When Co9 Mn1 Ta2 (P4/mmm, tetragonal) is calculated with r2SCAN, the Drude plasma frequency is 3.21 eV, the √⟨v_F²⟩ is 2.52 ×10⁵ m/s, the electrical resistivity times electron MFP is 15.3 ×10⁻¹⁶ Ω m², the ħω_p,min is 2.72 eV, the largest principal plasma frequency is 3.42 eV and the resistivity–mean free path product along the best axis is 13.1 ×10⁻¹⁶ Ω m².
We ran r²SCAN+rVV10 with HSE06 band edges on the Se self-interstitial in Ag1 Cu2 Nb1 Se4 (P-42m, tetragonal) and found that its E(0/+1) - E_VBM is 0.37 eV, its E_CBM - E(0/+1) is 1.65 eV, its E(-1/0) - E_VBM is 1.96 eV and its E_CBM - E(-1/0) is 0.06 eV.
We ran r²SCAN+rVV10 with HSE06 band edges on Si on As's site in CaHAsO4·H2O (Pbcn) (remark: further charges may be stable) and found that its E(-1/0) - E_VBM is 1.55 eV and its E_CBM - E(-1/0) is 4.73 eV.
We ran r2SCAN on Hf6Zn5Al (Immm) and found that its Drude plasma frequency is 3.09 eV, its √⟨v_F²⟩ is 3.98 ×10⁵ m/s, its electrical resistivity times electron MFP is 22.1 ×10⁻¹⁶ Ω m², its ħω_p,min is 3.04 eV, its largest principal plasma frequency is 3.16 eV and its resistivity–mean free path product along the best axis is 21.7 ×10⁻¹⁶ Ω m².
When B5 Be6 Cs1 Na2 O15 (C2, monoclinic) is calculated with r2SCAN, the single-crystal elastic constant C11 is 196 GPa, the single-crystal elastic constant C12 is 44.9 GPa, the single-crystal elastic constant C13 is 73.5 GPa, the single-crystal elastic constant C22 is 215 GPa, the single-crystal elastic constant C23 is 63.2 GPa and the single-crystal elastic constant C33 is 219 GPa.
When Ba1 Bi2 Mg2 (Fddd, orthorhombic) is calculated with r²SCAN+rVV10, the theoretical energy gap is 0.60 eV.
When As7 B8 P1 (P3m1, trigonal) is calculated with PBEsol, the Vickers hardness (empirical model) is 20.13 GPa, the longitudinal wave velocity of the polycrystalline aggregate is 8.034 km/s, the polycrystalline shear wave velocity is 5.166 km/s and the elastic-constant Debye temperature TD is 712.1 K.
We ran HISS on the (010) surface plane of Ba2 O6 Sr1 Ta1 (C2/m, monoclinic) (6.0 Å thin film) and found that its electronic density of states near the Fermi level (within about 0.2 eV) is 0.638 states/eV per atom.
When C16H13NO5 (P-1, triclinic) is calculated with r²SCAN+rVV10 shifted to the HSE06 gap, the theoretical onset–gap separation (E_onset − E_gap) is 0.04 eV, the direct optical absorption onset E_onset at 10 μm⁻¹ is 2.38 eV, the direct absorption coefficient at 589 nm is 0.00 per μm and the maximum theoretical PV efficiency for a 0.5-micrometer-thick absorber (direct absorption only) is 14.3 %.
When beta-ammonium carbamate (NH4CH2O2N) is calculated with r²SCAN+rVV10 (remark: elastically unstable), the single-crystal elastic constant C44 is 2.2 GPa, the single-crystal elastic constant C55 is -1.0 GPa and the single-crystal elastic constant C66 is 27.1 GPa.
We ran r2SCAN on Ag3 Au4 Ga1 (Immm, orthorhombic) and found that its Ga-site Vzz is 4.47 ×10²¹ V/m², its quadrupole asymmetry parameter for gallium is 0.89, its size of the Ga NMR quadrupolar coupling CQ is 18.5 MHz and its frequency of the uppermost Ga NQR line is 10.4 MHz.
We ran G0W0 with spin-orbit coupling on Be2Sn2As3P (C2) and found that its theoretical energy gap is 1.49 eV.